Calculated properties

LDA predicts that FePdNi2 (space group P4/mmm) has a magnetic moment of 4.58 μB per formula unit.